Mg₆In₂N (space group Fm3̄m)
functional: DFT (r2SCAN)
Fermi-surface rms of the electron group velocity: 0.75 ×10⁶ m/s
logarithmic average phonon frequency ω_log: 16 meV
Allen–Dynes root-mean-square phonon frequency ω2: 24 meV
electron-phonon coupling constant λ times mean square phonon energy: 230 meV²
λ-weighted median phonon energy: 18 meV
ħω_max: 56 meV

B2 RhBe
functional: DFT (r2SCAN)
Fermi-surface rms of the electron group velocity: 0.71 ×10⁶ m/s
logarithmic average phonon frequency ω_log: 22 meV
Allen–Dynes root-mean-square phonon frequency ω2: 29 meV
electron-phonon coupling constant λ times mean square phonon energy: 310 meV²
λ-weighted median phonon energy: 20 meV
ħω_max: 57 meV